Calculated properties

## vulcanite CuTe (Pmmn, orthorhombic)
DFT (LDA) results
cell volume V (4 atoms): 88.55 Å³